Calculated properties

Formula, Space group, Method, Remark, Heat of formation [eV atom⁻¹]
trigonal GdLuCu2Ge2, P3m1, DFT-r2SCAN, -, -0.71
monoclinic Li2Ba3NpO6, C2/m, DFT-r2SCAN, -, -2.73
rhombohedral AgSn2Se3S, R-3m, r2SCAN+rVV10, -, -0.35
orthorhombic CoB2, Pmmn, RPA@r2SCAN, doubtful: it includes the strain energy of another functional's geometry, 0.01
orthorhombic Pr2AuP3, Pnma, DFT-r2SCAN, -, -1.20
trigonal CaInPuCl6, P-31c, r2SCAN+rVV10, -, -2.22
cubic TiMn4Mo, F-43m, RPA@r2SCAN, -, -0.13
trigonal HfMn2S6, P-3m1, rVV10, -, -1.00
cubic Fe3Cd, Pm-3n, DFT (LDA), -, 0.40
orthorhombic CdZnSSe, Pmn21, DFT-PBEsol, -, -0.66
trigonal Y3AuZn2, P-3m1, DFT-PBEsol, -, -0.53
cubic Rh3GaC, Pm-3m, SOGGA, -, -0.16
rhombohedral Hg4Be3Se2Te5, R3m, DFT-r2SCAN, -, -0.25
monoclinic Cs2NaTlI4, P2/m, r2SCAN+rVV10, -, -1.40
B5Al3N4As4, R3m, WC, doubtful: it includes the strain energy of another functional's geometry, -0.34
rhombohedral Na4RaP2, R-3m, DFT-HSE06, -, -0.55